Calculated properties

Task: estimate the r²SCAN result for PdPt2Si2Sr [P-3m1].
Answer: unscreened Drude plasma energy 5.76 eV, lowest of the three principal unscreened plasma energies 1.35 eV, energy of the lowest-lying plasmon 14.79 eV, LSPR quality factor −ε′/ε″ (λ = 633 nm) 0.29 and total solar absorptance of an opaque surface 37 %

Q: What does r²SCAN+rVV10 give for BaAg2GeSe2S2 [C2]?
A: The electric field gradient V_zz at Ag is -12.8 ×10²¹ V/m², the Ag-site field-gradient asymmetry parameter is 0.59, the electric field gradient V_zz at Ba is -3.32 ×10²¹ V/m², the Ba-site field-gradient asymmetry parameter is 0.44, the absolute value of the nuclear quadrupole coupling constant of barium is 18.9 MHz and the position of the highest-frequency peak in the barium NQR spectrum is 9.77 MHz.

Q: What does r²SCAN give for Ca5MgSe6 [Cm]?
A: The theoretical density is 2.875 g/cm3, the average nearest-neighbor distance is 2.727 angstrom, the unit-cell parameter a is 7.878 angstrom, the cell length b is 13.74 angstrom, the lattice parameter c is 7.877 angstrom and the β angle of the conventional unit cell is 108.9 deg.

Task: estimate the GGA-PBEsol result for CLu2 [R-3m] (on the lattice of Y2C).
Answer: C13 4.54 GPa, C33 70.06 GPa, C44 13.36 GPa, polycrystalline Poisson's ratio ν (Hill average) 0.223, isotropic aggregate V_P 3.083 km/s and aggregate shear-wave velocity V_S 1.841 km/s

Task: estimate the r²SCAN+rVV10 result for Mg2Ra3Sb4 [C2/m].
Answer: mean atomic volume 37.3 Å3/atom

Q: What does r²SCAN give for Ge2La2Pd3 [C2/m]?
A: The minimum palladium–germanium bond distance d_min is 2.59 angstrom and the minimum lanthanum–germanium bond distance d_min is 3.09 angstrom.

Task: estimate the r²SCAN result for As4HfNi3PdTi2 [Pm].
Answer: plasma frequency 1.07 eV, r.m.s. Fermi speed 1.89 ×10⁵ m/s, bulk resistivity × electron mean free path 89.5 ×10⁻¹⁶ Ω m², lowest plasma frequency ω_p 0.87 eV, ω_p,max 1.22 eV and ρλ product along the best axis 72.6 ×10⁻¹⁶ Ω m²

Q: What does r²SCAN give for Na3MnAs2 [Ibam] (remark: metallic, and in good metals electrons carry most of the heat)?
A: The K/G is 2.02, the P-wave velocity V_P is 3.38 km/s, the transverse elastic wave velocity v_t is 1.85 km/s, the Debye-averaged speed of sound is 2.06 km/s, the Debye temperature T_D is 213 K and the κ_min is 0.47 W/m·K.

Task: estimate the HSE result for Zn4S2SeTe [Cm] (on the lattice of Sn4S2SeTe).
Answer: calculated direct gap E_g,dir 1.850 eV

Q: What does LDA give for Ge2Pd2PtSiTi3 [Amm2] (+1% uniaxial strain along [001])?
A: The average DOS within approximately ±0.2 eV of the Fermi level is 0.545 states/eV per atom.

Q: What does r²SCAN give for CMg2SbSc [P4/mmm]?
A: The spectral reflectance R(λ) at 450 nm is 49 %, the spectral reflectance R(λ) at 550 nm is 46 %, the spectral reflectance R(λ) at 633 nm is 44 % and the spectral reflectance R(λ) at 650 nm is 44 %.

Q: What does r²SCAN give for Ga2Pt5Y [Immm]?
A: The shear elastic modulus is 54.6 GPa, the E is 149 GPa, the Poisson's ratio is 0.36, the theoretical density is 14.6 g/cm3, the B is 172 GPa and the universal anisotropy index A^U is 0.46.

Task: estimate the r²SCAN+rVV10 result for AuCl4Fr [C2/c].
Answer: calculated E_gap 2.00 eV

Q: What does r²SCAN with HSE06 band edges give for Li on Mg's site in β-MgMoO4 [C2/m] (site 4g at 0 0.18 0)?
A: The zero-phonon energy for electron capture at a centre of charge 0 is 3.82 eV, the lattice relaxation energy for electron capture by the 0 charge state is 1.49 eV, the average phonon energy ⟨ħω⟩ for electron trapping at a defect of charge 0 is 57 meV, the lower bound on the Huang–Rhys factor S for electron capture in charge state 0 is 26.3, the classical ΔE_b for nonradiative electron capture at charge 0 is 0.91 eV and the free-to-bound emission peak (radiative electron capture, initial q = 0) is 2.33 eV.

Q: What does r²SCAN give for In4Mg3Sr [P4/mmm]?
A: The real part ε_1 of the complex permittivity for 633 nm light is -19 and the ε″(633 nm) is 13.

Q: What does r²SCAN+rVV10 give for MgB4 [Pnma]?
A: The equilibrium crystal shape (ECS) elongation is 1, the flatness of the equilibrium crystal shape is 1.24, the fractional area of the dominant set of symmetry-equivalent faces on the Wulff polyhedron is 31 %, the average surface energy γ_avg of the Wulff particle is 2.31 J/m^2, the formation energy of a 5-nanometer particle is -0.018 eV per atom and the ECS sphericity is 0.95.